DFT results

With r2SCAN with the coupling to phonons, we obtain for Rh3NiNd2Ge4 (space group P-4m2, no. 115) a r2SCAN Sommerfeld coefficient of 34.28 mJ/(mol K²).